Calculated properties

When rhombohedral LiCoCl3 (R3c, no. 161) is calculated with r²SCAN+U+rVV10, the volume per atom is 19 Å³ per atom.
When hexagonal W4B4C3 (P63/mmc, no. 194) is calculated with time-dependent r²SCAN, the main EELS peak energy (TDDFT) is 27.4 eV.